compound	space group	functional	result
hafnia	Pbcn	DFT (PBE)	conventional cell volume 149.6 Å³; number of formula units Z 4
SiGe	R-3m	GFN1-xTB (tight binding)	conventional cell volume (hexagonal axes) 278.0 Å³; number of formula units Z 6
Co2IrGe3As3	Pc	r2SCAN meta-GGA	conventional cell volume 286.7 Å³; number of atoms in the cell 18; volume per atom 15.93 Å³
HfZr5N6	P-62m	DFT (PBEsol)	conventional cell volume 154.2 Å³; number of formula units Z 1